Simulation summary

Formula; Symmetry; Theory; Result
α-Si3N4; P31c; PET-OMAD-S+D3(BJ) (machine-learned potential); "unit cell volume 291.1 Å³; number of atoms in the cell 28; volume per atom 10.40 Å³"
wurtzite MgS; P63mc; PET-MAD-S 1.6+D3(BJ) (machine-learned potential); unit cell volume (Z = 2) 89.41 Å³